First-principles data

Q: What does r2SCAN give for the InGaAs2(001)–MoPt2Si3 interface?
A: The γ_int is 0.76 J/m2.

Task: estimate the PBEsol+DMFT result for ScZr3Rh12 in P4/mmm, no. 123.
Answer: maximum PM-phase persistent d-shell moment 0.099 μB and maximum short-time (τ = 0) d-shell moment 1.253 μB

Task: estimate the r2SCAN with HSE06 band edges result for Ca vacancy in diopside (CaMgSi2O6) in C2/c.
Answer: ZPL energy for electron capture by the -1 charge state 4.49 eV, relaxation energy E_rel (electron capture, initial charge -1) 1.44 eV, average vibrational quantum for electron capture by a centre of charge -1 85 meV, lower limit of the Huang-Rhys parameter for electron capture at q = -1 16.9, classical electron capture barrier for charge state -1 1.62 eV and emission peak energy for radiative electron capture in charge state -1 3.05 eV

Task: estimate the r2SCAN result for Mg2InSn3 in Cmmm, no. 65.
Answer: theoretical band gap including spin-orbit coupling 0.00 eV

Task: estimate the r2SCAN result for a Cd-for-Hf substitution (Cd_Hf) in non-crystalline O0.6667Hf0.3333 (average over sites) (remark: the same calculation in HSE06 failed its lab check; a learned potential made the glass).
Answer: (0/−) defect level above the top of the valence band 0.89 eV, (−/2−) defect level above the top of the valence band 0.62 eV and (0/2−) defect level above the top of the valence band 0.75 eV

Q: What does PET-OMAD-S (machine-learned potential) give for NaLiV2S4 in P-3m1 (on the lattice of NaLiTa2S4)?
A: The frequency of the lowest Γ-point optical mode (negative values denote imaginary frequencies) is 51.57 cm⁻¹.

Task: estimate the LDA result for a two-dimensional (2D) nanosheet of SrS2O6.
Answer: EA 2.61 eV

Q: What does r2SCAN give for MgZn3O4 in Pmn21, no. 31 (at 600 kelvin)?
A: The median free path of the heat carriers is 55 nm, the median velocity of the phonons responsible for heat conduction is 2.8 km s⁻¹ and the median τ_ph (heat carriers) is 18 ps.

Q: What does r2SCAN give for WRh3Ir2 in Pmmn, no. 59?
A: The volume per atom is 14.2 A^3/atom.

Q: What does r2SCAN give for SrZr(BO3)2 in R-3, no. 148?
A: The average second-order on-site IFC of Sr atoms is 95 N/m, the average second-order on-site IFC of Zr atoms is 372 N/m, the average second-order on-site IFC of B atoms is 616 N/m and the average second-order on-site IFC of O atoms is 320 N/m.

Task: estimate the r2SCAN+rVV10 result for Pd5IrTe12 in C2/m, no. 12.
Answer: partial DOS of Pd 4d states at E_F per eV and Pd atom 0.25, partial DOS of Ir 5d states at E_F per eV and Ir atom 0.29, partial DOS of Te 5s states at E_F per eV and Te atom 0.019 and partial DOS of Te 5p states at E_F per eV and Te atom 0.41

Q: What does r2SCAN give for YAB (YAl3(BO3)4)?
A: The specific heat (300 K) is 0.725 kJ/(kg K).

Task: estimate the PBE0 result for hexagonal Ni2P.
Answer: net magnetization 0.00 μB per atom

Task: estimate the r2SCAN result for Nb4V3Mn11 in P4/mmm, no. 123.
Answer: ΔE_f -0.06 eV/atom

Task: estimate the r2SCAN result for CaBe2N2 in I4/mcm (at 300 K).
Answer: median free path of the heat carriers 12 nm, median velocity of the phonons responsible for heat conduction 5.0 km s⁻¹ and median τ_ph (heat carriers) 3.0 ps

Task: estimate the rev-vdW-DF2 result for HfMoTe2Se2 in P-3m1, no. 164.
Answer: net magnetization 0.00 μB per atom

Task: estimate the r2SCAN+rVV10 result for Na2LiCdBr5 in Cmc21, no. 36.
Answer: theoretical minimum direct band gap 3.67 eV

Q: What does r2SCAN shifted to the HSE06 gap give for RbLu(SO4)2 in P2/c, no. 13?
A: The refractive index in the long-wavelength limit is 1.63, the ε_inf is 2.66, the 589 nm refractive index is 1.64, the double refraction at long wavelengths is 0.042, the Δn at 589 nm is 0.044 and the reciprocal dispersive power is 78.

Task: estimate the PBEsol result for Na3Ba3Sb2Bi in P-62m.
Answer: hole eff. mass (directional harmonic avg.) 0.212 m0

Q: What does r2SCAN + SOC give for negative charge carriers (e⁻) in AgAsSe2 in R-3m, no. 166 (remark: The undoped crystal's own electrons and holes change the coefficient by 10 μV/K or more up to 10¹⁹ per cm³ at 300 K, up to 10²⁰ at 600 K and up to 10²⁰ at 900 K, and the second set's often at heavier doping and lower temperature too. Those values hang on the gap, and on giving electrons and holes the same relaxation time. r2SCAN usually makes a gap too narrow. HSE06 gives these bands a gap of 0.36 eV)?
A: The maximum S²σ/τ at room temperature is 28 ×10¹⁰ W/(m K² s), the maximum S²σ/τ at 600 K is 83 ×10¹⁰ W/(m K² s) and the maximum S²σ/τ at 900 K is 150 ×10¹⁰ W/(m K² s).

Task: estimate the r2SCAN+U+rVV10 and HSE06 result for Cs3FeBr5 in I4/mcm, no. 140.
Answer: ε_s 6.1

Task: estimate the r2SCAN+U result for LuNiO3 in Imma, no. 74.
Answer: mass density 9.01 g/cm^3

Q: What does HSE06+D3(BJ) give for Eu4PdCuZn2 in P-6m2, no. 187 (remark: doubtful)?
A: The mean density of states in a window of roughly ±0.2 eV centred on E_F is 0.593 states/eV per atom.

Q: What does r2SCAN+U shifted to the HSE06 gap give for AgBiCo2F8 in Cmmm, no. 65?
A: The refractive index in the long-wavelength limit is 1.66, the ε_inf is 2.76, the 589 nm refractive index is 1.69, the double refraction at long wavelengths is 0.051, the Δn at 589 nm is 0.058 and the reciprocal dispersive power is 33.

In experiments on Fe (phase not stated), the saturation moment per atom is 2.2 μB (300 K, bulk value).
Task: estimate the r2SCAN result for A15 Fe.
Answer: net magnetization 2.69 μB per atom

Q: What does r2SCAN+rVV10 give for SrLa2P in R-3m, no. 166?
A: The net magnetization is 0.00 μB per atom.

Task: estimate the PET-OMat-S (machine-learned potential) result for HgZnTe2 in P-4m2, no. 115 (biaxially strained by +3% in the (001) plane).
Answer: average lattice thermal conductivity at room temperature 1.623 W m-1 K-1, lattice contribution to the thermal conductivity normal to the c axis at room temperature 1.881 W m-1 K-1, c-axis κ_lat at room temperature 1.108 W m-1 K-1 and isotropic average of the lattice thermal conductivity tensor at room temperature in the absence of isotopic disorder 1.633 W m-1 K-1

Q: What does r2SCAN+rVV10 give for Rb4La3CeS8 in R-3m, no. 166?
A: The m(Ce) is 1.00 μB.

Q: What does r2SCAN+U give for MgFeSnF6 in C2, no. 5?
A: The m(Fe) is 3.42 μB.

Q: What does r2SCAN+rVV10 give for C12H10Br2 in C2/c, no. 15?
A: The electric field gradient (EFG) V_zz at bromine nuclei is 72.3 ×10²¹ V/m², the electric field gradient asymmetry η at the bromine nucleus is 0.13, the magnitude of the Br quadrupole coupling constant is 540 MHz and the highest NQR transition frequency for Br is 271 MHz.

Task: estimate the r2SCAN+rVV10 result for CdMnSe2 in P3m1, no. 156.
Answer: volume per atom 26.5 A^3/atom

Q: What does r2SCAN+rVV10 give for SiCH2Cl3 in P21/c?
A: The single-crystal elastic constant C11 is 20.5 GPa, the single-crystal elastic constant C12 is 2.0 GPa, the single-crystal elastic constant C13 is 2.0 GPa, the single-crystal elastic constant C22 is 21.0 GPa, the single-crystal elastic constant C23 is 6.8 GPa and the single-crystal elastic constant C33 is 20.5 GPa.